DFT results

r2SCAN meta-GGA run on PtAsS (Pca2₁) finished: formation enthalpy = -0.44 eV/atom
rSCAN run on Cu3ScAl2O6 (C2/m) (remark: doubtful: it includes the strain energy of another functional's geometry) finished: formation enthalpy = -2.41 eV/atom
r2SCAN+rVV10 run on ZnFeAuSe3 (P21) finished: formation enthalpy = -0.35 eV/atom
r2SCAN meta-GGA run on zinc cobaltite (R3m) finished: formation enthalpy = -1.39 eV/atom
r2SCAN+rVV10 run on Sr₂FeIr (R3m) finished: formation enthalpy = -0.10 eV/atom
r2SCAN+rVV10 run on In₂ZrBr₆ (P4/mnc) finished: formation enthalpy = -1.24 eV/atom
r2SCAN meta-GGA run on Ca₂Rh₂Zn (Immm) finished: formation enthalpy = -0.49 eV/atom
r2SCAN meta-GGA run on BaMg₂Ag₃ (Cmcm) finished: formation enthalpy = -0.21 eV/atom
r2SCAN+rVV10 run on C₂₆H₃₆Cd₂N₂S₆ (P1̄) finished: formation enthalpy = -0.08 eV/atom
r2SCAN meta-GGA run on HgCd₂SnS₄ (Cmmm) finished: formation enthalpy = -0.47 eV/atom
MACE-MPA-0 (machine-learned potential) run on TiCuAl (P6₃/mmc) finished: formation enthalpy = -0.31 eV/atom
HSE06 hybrid DFT run on orthorhombic trizirconium tetranitride finished: formation enthalpy = -1.62 eV/atom